First-principles data

Na3Sr3SbP2 (P-62m) by r2SCAN+rVV10 shifted to the HSE06 gap → calculated onset above band gap 0.47 eV, onset of direct absorption at 10 per μm 2.62 eV, direct absorption at 589 nm 2.4 per μm, efficiency of an ideal solar cell 0.5 μm thick by direct absorption 17.5 %
Cmcm SnSe(010) on P4/nmm BiOF(001) by r2SCAN+rVV10 → work of separation 0.383 J/m², shortest distance across 2.76 Å, interface dipole 0.0266 eV